First-principles data

Task: estimate the r2SCANh result for Mg8MoSn7Sb15Te in P1.
Answer: volume 34 Å^3/atom

Task: estimate the r2SCAN+rVV10 result for monoclinic GaRhSe₃ in P2₁/m.
Answer: heat of formation -0.5 eV per atom

Task: estimate the r2SCAN+U+rVV10 result for cubic K₂CaVCl₆ in Fm-3m.
Answer: magnetic moment per atom 0.0 μ_B/atom

Q: What does HSE06+D3(BJ) give for monoclinic Hf₂Zr₂Se₇Te in Cm (uniaxial [001] strain of +1%)?
A: The theoretical minimum direct band gap is 0.384 eV.

Task: estimate the Stillinger-Weber (force field) result for monoclinic Cd₅ZnTe₃SSe₂ in Cm.
Answer: G_VRH 25.89 GPa, Young's modulus (Voigt–Reuss–Hill average) 66.45 GPa, highest Gamma-point phonon wavenumber of the calculated cell 395.3 cm⁻¹, energy relative to the composition-weighted average of Cd₅ZnS₄Se₂ and Cd₅ZnTe₄Se₂ in their Cm forms 12.14 meV per atom, VRH Poisson's ratio 0.283 and polycrystalline P-wave velocity 3.883 km s⁻¹

Task: estimate the r2SCAN with spin–orbit coupling result for electrons in CuPSe4 in C2/c (remark: The undoped crystal's own electrons and holes change the coefficient by 10 μV/K or more up to 10¹⁸ per cm³ at 600 K and up to 10¹⁹ at 900 K, and the second set's often at heavier doping and lower temperature too. Those values hang on the gap, and on giving electrons and holes the same relaxation time. r2SCAN usually makes a gap too narrow. HSE06 gives these bands a gap of 1.24 eV).
Answer: 900 K Seebeck coefficient when doped to 1e+18 carriers per cubic centimeter -274 μV/K, 900 K Seebeck coefficient when doped to 1e+19 carriers per cubic centimeter -380 μV/K, 900 K Seebeck coefficient when doped to 1e+20 carriers per cubic centimeter -336 μV/K and 900 K Seebeck coefficient when doped to 1e+21 carriers per cubic centimeter -146 μV/K

Task: estimate the DFT-HSE06 result for orthorhombic As₃P in Cmcm.
Answer: theoretical band gap E_g 0.0 eV

Q: What does DFT-r2SCAN give for hexagonal U₂PdGa₃ in P6₃/mmc?
A: The D_calc is 11.76 g/cm³, the energy above the convex hull of competing phases is 24 meV per atom, the cohesive energy is 4.38 eV per atom and the total DOS at the Fermi energy is 0.66 per eV per atom.

Task: estimate the DFT-r2SCAN result for hexagonal Zr₄ZnC₃ in P6₃/mmc.
Answer: volume-normalized absorption cross section of a small nanosphere in water (400–700 nm) 14 μm²/μm³ and volume-normalized absorption cross section of a small nanosphere in water (700–1350 nm) 8.1 μm²/μm³

Q: What does DFT-r2SCAN give for orthorhombic BaSi₂O₅ in Pnma?
A: The band-gap shift per unit pressure is 114 meV/GPa, the theoretical band gap volume deformation potential is -4.24 eV, the theoretical change in the smallest direct energy gap per unit volumetric strain is -4.12 eV and the bulk modulus is 37.3 GPa.

Q: What does DFT-r2SCAN give for tetragonal Ni₁₂PtGa₃ in P4/mmm?
A: The first-neighbor distance r(Ni–Ga) is 2.49 Å, the smallest nickel–nickel separation d_min is 2.50 Å and the first-neighbor distance r(Ni–Pt) is 2.52 Å.

Q: What does r2SCAN+rVV10 give for the (101) surface of AgCuInGaTe4 in I-4 (ending in Ag over Te, from the bulk band edges)?
A: The surface electron affinity is 4.3 eV.